Calculated properties

compound	space group	system	method	remark	maximum power factor per unit relaxation time (PF/τ) for Seebeck magnitudes ≥ 100 μV/K at 300 K [×10¹⁰ W/(m K² s)]
TiInCuS4	Imma	n-type carriers	r²SCAN+SOC	The undoped crystal's own electrons and holes change the coefficient by 10 μV/K or more up to 10¹⁹ per cm³ at 300 K, up to 10²⁰ at 600 K and up to 10²⁰ at 900 K, and the second set's often at heavier doping and lower temperature too. Those values, of which some even have their sign reversed, hang on the gap, and on giving electrons and holes the same relaxation time. r2SCAN can close a real gap. HSE06 gives these bands a gap of 0.58 eV	4.4